1. Zr5Sn3N in P63/mcm, 119Sn Mössbauer spectrum: DFT (r2SCAN) Sn Mössbauer isomer shift with respect to CaSnO₃ or SnO₂ 1.71 mm/s, quadrupole splitting ΔEQ of Sn 1.44 mm/s, main component Vzz of the EFG tensor at Sn -15.9 ×10²¹ V/m², asymmetry parameter of the electric field gradient at Sn 0.77
2. KSn(SO₄)F in P-1, no. 2, 119Sn nuclear gamma resonance (NGR) spectrum: DFT (r2SCAN) Sn Mössbauer isomer shift with respect to CaSnO₃ or SnO₂ 3.65 mm/s, quadrupole splitting ΔEQ of Sn 2.01 mm/s, main component Vzz of the EFG tensor at Sn -24.0 ×10²¹ V/m², asymmetry parameter of the electric field gradient at Sn 0.21
3. Mg₃In₁₂Sn in P4/mmm, no. 123, 119Sn nuclear gamma resonance (NGR) spectrum: DFT (r2SCAN) Sn Mössbauer isomer shift with respect to CaSnO₃ or SnO₂ 2.92 mm/s, quadrupole splitting ΔEQ of Sn -0.35 mm/s, main component Vzz of the EFG tensor at Sn 4.22 ×10²¹ V/m², asymmetry parameter of the electric field gradient at Sn 0.00
4. Ag₃SnCl₈ in C222, no. 21, 119Sn nuclear gamma resonance (NGR) spectrum: r2SCAN+rVV10 Sn Mössbauer isomer shift with respect to CaSnO₃ or SnO₂ 0.75 mm/s, quadrupole splitting ΔEQ of Sn -0.35 mm/s, main component Vzz of the EFG tensor at Sn 4.18 ×10²¹ V/m², asymmetry parameter of the electric field gradient at Sn 0.20